Sr6BiSb2I3 [#12]
functional: r²SCAN+rVV10
average QTAIM charge of Sr: 1.44 e
average QTAIM charge of Bi: -1.96 e
average QTAIM charge of Sb: -2.01 e
average QTAIM charge of I: -0.88 e

CrVSe3 [#11]
functional: DFT (r2SCAN)
average QTAIM charge of Cr: 1.25 e
average QTAIM charge of V: 1.35 e
average QTAIM charge of Se: -0.87 e